First-principles data

Formula & Symmetry & Theory & Remark & Result \\
\hline
Hf4ZrCN4 & R3m & PBE & - & unit-cell volume (hexagonal axes, Z = 3) 358.3 Å³ \\
PbAs$_{4}$O$_{12}$ & R$\bar{3}$ & r²SCAN & - & unit-cell volume (hexagonal axes) 1410 Å³; number of atoms in the cell 102 \\
LaNiZn$_{4}$Ge$_{2}$ & P4/mmm & r²SCAN & - & unit-cell volume (Z = 1) 141.4 Å³ \\
Ba3NiRu2Ir3Sb4As2 & C2 & r²SCAN & - & unit-cell volume (30 atoms) 712.7 Å³ \\
zirconium carbosulfide MAX phase & - & MACE-MPA-0 (machine-learned potential) & - & unit-cell volume 124.1 Å³; number of formula units Z 2 \\
ScSbSe$_{3}$ & P2$_{1}$/m & r2SCAN+D3(BJ) & - & unit-cell volume 262.0 Å³; number of formula units Z 2 \\
BaSr$_{5}$O$_{2}$S$_{4}$ & Cm & r²SCAN & - & unit-cell volume 591.0 Å³; number of formula units Z 2 \\
CaAu$_{4}$Ge$_{2}$ & Cmmm & r²SCAN & - & unit-cell volume 276.4 Å³; number of formula units Z 2; volume per atom 19.74 Å³ \\
Ta$_{3}$Au$_{2}$ & I4/mmm & EAM (force field) & doubtful: it relaxed to a cell whose proportions differ from the given one's by over 8% & unit-cell volume 182.5 Å³; number of atoms in the cell 10 \\
Ta & Fm-3m & rMS-RPBEl & - & unit-cell volume (4 atoms) 73.55 Å³ \\
RhNiZnGa & F$\bar{4}$3m & SCAN & - & unit-cell volume (16 atoms) 198.9 Å³ \\
V$_{8}$CrTa & C2/m & MACE-MPA-0 (machine-learned potential) & - & unit-cell volume 273.2 Å³; number of formula units Z 2 \\